amorphous La0.7Ta0.3O1.8 on 4H-SiC; r2SCAN (remark: a learned potential made the glass); dielectric layer mass density: 6.67 g/cm3; optical dielectric constant of the insulator: 4.05
orthorhombic ordered TaW0.5Mo1.5 (Cmmm); r2SCAN; D(EF): 0.46 per eV per atom
monoclinic Bi10 Mo3 O24 (C2), molybdenum vacancy (VMo), site 4c at 0.13 0.96 0.93; r2SCAN with HSE06 band edges (remark: further charges may be stable; From another starting structure this defect rearranged the whole cell, so a lower form exists, its energies are upper limits, and its levels may be wrong); charge-state transition level (1+/1−) referenced to the VBM: 1.44 eV; charge-state transition level (1+/1−) under the CBM: 2.38 eV; charge-state transition level (1−/2−) referenced to the VBM: 1.53 eV; charge-state transition level (1−/2−) under the CBM: 2.28 eV; charge-state transition level (2−/3−) referenced to the VBM: 1.92 eV; charge-state transition level (2−/3−) under the CBM: 1.90 eV
tetragonal Bi2 Li2 Mg1 Zn1 (P-4m2), on the lattice of Li2MgZnSb2; HSE06; calculated Eg (direct): 0.662 eV